According to r2SCAN, Ag6InSb (P4/mmm, no. 123) has a reflection dip wavelength λ_dip of 530 nm and a R at the reflectance dip of 60 %.

According to r2SCAN, Sc4NS3 (Cmmm) has a reflection dip wavelength λ_dip of 450 nm and a R at the reflectance dip of 16 %.

At the r²SCAN+rVV10 level, Ca2GaGeAs (P21/m, no. 11) shows a reflection dip wavelength λ_dip of 540 nm and a R at the reflectance dip of 38 %.

At the r2SCAN level, CaAu2Al (R-3m) shows a reflection dip wavelength λ_dip of 420 nm and a R at the reflectance dip of 34 %.